Simulation summary

Calculations on Cr5B3 (I4/mcm, no. 140) with revPBE yield a volume of the unit cell (Z = 4) of 297.6 Å³.
Calculations on Cd2STe (R-3m, no. 166) with HSE06 hybrid DFT yield a unit-cell volume (hexagonal axes, 24 atoms) of 576.1 Å³.
With r2SCAN meta-GGA, we obtain for Li4Ni3Zn3 (R3m, no. 160) a volume of the unit cell (hexagonal axes) of 363.0 Å³ and a number of atoms in the cell of 30.
Calculations on W2Pt6Cu3Ag (I4mm, no. 107) with r2SCAN meta-GGA yield a volume of the conventional unit cell (Z = 2) of 350.5 Å³.
Calculations on HfSn2SSe5 (P3m1, no. 156) with r²SCAN+D3(BJ) yield a unit-cell volume of 229.5 Å³ and a number of atoms in the cell of 9.
Calculations on CsSc3O5 (Cmcm, no. 63) with r2SCAN meta-GGA yield a conventional cell volume of 558.7 Å³ and a number of atoms in the cell of 36.
With DFT-LDA, we obtain for Mg2Zn2S3Se (P3m1, no. 156) a unit-cell volume of 169.4 Å³, a number of formula units Z of 1 and a volume per atom of 21.17 Å³.
With r2SCAN meta-GGA, we obtain for CaMgAg4Se8 (I-4, no. 82) a cell volume V of 656.4 Å³ and a number of formula units Z of 2.
Calculations on ScBiO2Te (I4mm) with GGA-PBE yield a unit-cell volume of 186.9 Å³ and a number of formula units Z of 2.
With HSE06 hybrid DFT, we obtain for zinc-blende AlP (F-43m, no. 216) a cell volume V of 164.5 Å³ and a number of formula units Z of 4.
Calculations on C10H8Cl2CuN2 (P-1, no. 2) with r²SCAN+rVV10 yield a unit cell volume of 491.3 Å³ and a number of atoms in the cell of 46.
With GGA-PBEsol, we obtain for rhombohedral BiFeO3 (R3c, no. 161) a cell volume V (hexagonal axes) of 363.0 Å³, a number of formula units Z of 6 and a volume per atom of 12.10 Å³.
With optB88-vdW, we obtain for Ta3MoC4 (Pm-3m, no. 221) a conventional cell volume of 88.79 Å³ and a number of formula units Z of 1.
With GGA-PBEsol, we obtain for In2Al4AsP3Sb2 (C2, no. 5) a unit cell volume of 600.7 Å³ and a number of formula units Z of 2.
Calculations on LuY2CuS4 (P4/mmm) with r2SCAN meta-GGA yield a unit cell volume (8 atoms) of 159.3 Å³.
Calculations on Sc2InAlN4 (P4/mmm, no. 123) with r2SCAN meta-GGA yield a cell volume V of 88.63 Å³ and a number of formula units Z of 1.
With r2SCAN meta-GGA, we obtain for Ba4Ti3O10 (I4/mmm, no. 139) a unit cell volume of 469.9 Å³ and a number of formula units Z of 2.
With r2SCAN meta-GGA, we obtain for TaV5Nb (P-1, no. 2) a volume of the unit cell (14 atoms) of 205.8 Å³.
Calculations on Ga2AlAsTe3 (Cm, no. 8) with HSE06 hybrid DFT yield a volume of the conventional unit cell of 403.7 Å³ and a number of atoms in the cell of 14.
With PET-OMAD-S+D3(BJ) (machine-learned potential), we obtain for InGaSeTe (R3m, no. 160) a unit cell volume (hexagonal axes) of 327.5 Å³ and a number of formula units Z of 3.
With r²SCAN+rVV10, we obtain for LiHo(CN2)2 (Pnma, no. 62) a cell volume (Z = 4) of 421.1 Å³ and a volume per atom of 13.16 Å³.
Calculations on V2Zn4O (R-3m) with r2SCAN meta-GGA yield a volume of the unit cell (hexagonal axes, Z = 3) of 267.3 Å³.
With GGA-PBEsol, we obtain for In5SnAsP2Te (P1, no. 1) a cell volume V of 297.4 Å³ and a number of formula units Z of 1.
Calculations on KGeF2Cl (P21/m, no. 11) with SevenNet-l3i5 (machine-learned potential) yield a unit cell volume (Z = 2) of 230.2 Å³ and a volume per atom of 23.02 Å³.